{"compound": "magnesium zirconium phosphide MgZr5P6", "space_group": "C2/m, monoclinic", "method": "r²SCAN", "mean interband ε2 from 800 to 2500 nm": 25}
{"compound": "intermetallic La2NiPt4Sn3", "space_group": "P-4m2, tetragonal", "method": "r²SCAN", "states at the Fermi level [per eV per atom]": 0.71}